Simulation summary

With r2SCAN, static, by perturbation theory, we obtain for NaCaBO3 [Pc] a static d for like polarisations in the best direction of 0.79 pm/V and a powder's static d of 0.36 pm/V.